Computed values

r2SCAN-L run on Ta₃W₃Si₂Ge (space group P6̄2m) finished: volume of the unit cell (Z = 1) = 141.1 Å³
HSE run on Tl₂MnSiS₄ (space group I4̄2m) finished: cell volume V = 391.5 Å³, number of formula units Z = 2